DFT results

Within hybrid DFT (HSE06), monoclinic Hg2CuF8 [C2/m, #12] is found to have a computed E_gap of 0.0 eV. cubic Ti2Tl2O7 [Fd-3m, #227] was studied in hybrid DFT (HSE06), where its computed E_gap equals 0.7 eV. tetragonal ordered Mg0.6Hg0.4S [I-4m2, #119] was studied in hybrid DFT (HSE06), where its computed E_gap equals 2.0 eV. Within DFT-PBEsol, orthorhombic InAl2Ga6Ag3La3 [F222, #22] is found to have a computed E_gap of 0.0 eV. Cs2HfF6 [Fm-3m] was studied in DFT (r2SCAN), where its computed E_gap equals 8.4 eV. Within GAM, CaCdAsH [P63mc] (+1% uniaxial strain along [11-20]) is found to have a computed E_gap of 1.0 eV. tetragonal Mn2VNb [P4/mmm, #123] was studied in hybrid DFT (HSE06), where its computed E_gap equals 0.0 eV. monoclinic AuPd4Rh [C2/m, #12] was studied in hybrid DFT (HSE06), where its computed E_gap equals 0.0 eV. Within hybrid DFT (HSE06), tetragonal ordered Rb0.5K0.5ClF4 [I-4, #82] is found to have a computed E_gap of 5.4 eV. orthorhombic cadmium stannate was studied in HSE06, corrected for spin-orbit coupling, where its computed E_gap equals 2.1 eV. The (11-20) surface of HfV3C4 [R-3m] (7.5 Å film) was studied in HSE12s, where its computed E_gap equals 0.0 eV. monoclinic TiCo2Sr3O9 [C2, #5] was studied in hybrid DFT (HSE06), where its computed E_gap equals 0.0 eV.